{"compound": "disilicon dinitride oxide (110) [Cmc21]/iron diarsenide (010) [Pnnm] interface", "method": "r2SCAN+rVV10", "work of separation [J m-2]": 1.14, "shortest interatomic distance across the interface [Å]": 1.88, "dipole potential step across the interface [eV]": 0.02}